First-principles data

According to HSE06, trigonal BaCaMgCl6 in P-31c has a calculated band gap E_g of 6.94 eV. At the HSE06 level, orthorhombic Y2FeNpO8 in Cmmm shows a calculated band gap E_g of 2.67 eV.